The neutral Vac$_\text{Pt}$ defect in ErPt$_{2}$Si$_{2}$ (No. 139) (Pt-rich) was studied in DFT (r2SCAN), where its formation energy equals 1.5 eV.
ZnMnP$_{2}$O$_{7}$ (No. 14) was studied in r²SCAN+U, where its calculated least direct gap equals 3.94 eV.
RbCuPuTeSe2 (P21/m) was studied in r²SCAN+rVV10, where its mean Bader basin volume (Rb) equals 28.1 Å³, its mean Bader basin volume (Cu) equals 15.0 Å³, its mean Bader basin volume (Pu) equals 20.4 Å³, its mean Bader basin volume (Te) equals 41.8 Å³ and its mean Bader basin volume (Se) equals 36.1 Å³.
Within r²SCAN+rVV10, Ca2PbSnTe4 (R-3m) is found to have a shear modulus of 26 GPa and a Young's modulus of 65 GPa.
Within DFT (r2SCAN), Pd8Al2Te (C2/m) is found to have an interband ε2 (0.5 eV) of 64, an interband ε2 (0.75 eV) of 41, an interband ε2 (1 eV) of 29, an interband ε2 (1.25 eV) of 24, an interband ε2 (1.5 eV) of 23 and an interband ε2 (2 eV) of 17.
Within DFT (r2SCAN), RbLiZnSe2 (I-4m2) is found to have a volume of 24 Å³/atom.
Cu$_{2}$MoS$_{4}$ (No. 111) (at 600 K) was studied in r²SCAN+rVV10, where its cubic forces at classical thermal displacements percent of harmonic equals 24, its four phonon percent of heat carrying phonons scattering equals 17 and its tunnelling percent of conductivity equals 5.
Within DFT (r2SCAN), Gd$_{6}$Y$_{6}$Mg$_{3}$Al$_{10}$Si$_{6}$O$_{48}$ (No. 148) is found to have a density of 5.16 g/cm³, an energy above competing phases of 37 meV/atom and a cohesive energy of 6.66 eV/atom.
Within DFT (r2SCAN), CuBe$_{2}$GaSe$_{4}$ (No. 82) is found to have a magnetic moment of 0.0 μB/atom.
Fe$_{6}$Zn$_{2}$B (No. 225) was studied in DFT (r2SCAN), where its absorption of a small sphere in water (400 to 700 nm) equals 17 μm²/μm³ and its absorption of a small sphere in water (700 to 1350 nm) equals 4.8 μm²/μm³.
Rh2Ge on c-BN(001) was studied in r²SCAN with HSE06 band edges (remark: this method failed its lab check), where its electron barrier equals 3.71 eV and its hole barrier equals 2.07 eV.
Within r²SCAN+rVV10, In$_{4}$Sn$_{2}$Bi$_{5}$ (No. 12) is found to have a calculated band gap of 0.0 eV.
CdHg$_{4}$Se$_{3}$Te$_{2}$ (No. 44) (+0.8% biaxial strain in the (001) plane) was studied in Stillinger-Weber (force field), where its lowest optical phonon at the zone centre (negative if imaginary) equals 33.96 cm⁻¹.
Ta3NbCo2 (Fmm2) was studied in DFT (r2SCAN), where its field gradient Vzz (Nb) equals 5.31 ×10²¹ V/m², its field gradient's asymmetry (Nb) equals 0.32, its quadrupole coupling size (Nb) equals 41.1 MHz, its highest NQR line (Nb) equals 6.79 MHz, its field gradient Vzz (Co) equals 0.92 ×10²¹ V/m² and its field gradient's asymmetry (Co) equals 0.31.
Conduction electrons in RhTaO$_{4}$ (No. 109) was studied in HSE06+SOC, where its Seebeck coefficient at 600 K (doping 1e+18 per cm³) equals -714 μV/K, its Seebeck coefficient at 600 K (doping 1e+19 per cm³) equals -516 μV/K, its Seebeck coefficient at 600 K (doping 1e+20 per cm³) equals -320 μV/K and its Seebeck coefficient at 600 K (doping 1e+21 per cm³) equals -139 μV/K.
Y$_{5}$ZrN$_{6}$ (No. 12) was studied in DFT-LDA, where its density of states within about 0.4 eV of the Fermi level equals 0.129 states/eV per atom.
Within DFT (r2SCAN), Al2(Se2O5)(SeO3)2 (Pc) (at 600 K) is found to have a median free path (heat carriers) of 29 nm, a median speed (heat carriers) of 2.8 km/s and a median lifetime (heat carriers) of 8.0 ps.
Within DFT (PBEsol), Ti$_{4}$BC (No. 74) (at 16 GPa) is found to have a volume of 12 Å³/atom.
Within DFT (r2SCAN), Sr$_{2}$Ir$_{5}$Zn$_{12}$ (No. 166) is found to have an electrons per atom (filled shells, Ir 5d) of 8.4, a band centre from the Fermi level (filled shells, Ir 5d) of -2.98 eV, an electrons per atom (filled shells, Zn 3d) of 10 and a band centre from the Fermi level (filled shells, Zn 3d) of -7.57 eV.
Tl$_{2}$TeBr$_{6}$ (No. 128) was studied in r²SCAN+rVV10, where its hole mass (in the ab plane) equals 2.8 m_e and its hole mass (along c) equals 5.1 m_e.
Within hybrid DFT (HSE06), KPH$_{2}$S$_{2}$ (No. 15) is found to have a calculated least direct gap of 4.68 eV and a calculated band gap with spin-orbit coupling of 4.56 eV.
Within DFT (r2SCAN), Zn$_{2}$GaPN$_{4}$ (No. 82) is found to have a magnetic moment of 0.0 μB/atom.
Within r²SCAN with HSE06 band edges, the Vac$_\text{As}$ defect in Ti$_{2}$Ir$_{2}$BiAs (No. 6) (site 1b at 0.62 0.5 0.39) (remark: further charges may be stable) is found to have a transition level above valence band (-2/-3) of 0.95 eV and a transition level below conduction band (-2/-3) of 0.30 eV.
MnFe$_{7}$ (100) (No. 139) (5.9 Å film) was studied in hybrid DFT (HSE06) (remark: doubtful: it includes the strain energy of another functional's geometry), where its surface energy equals 1.9 J/m2.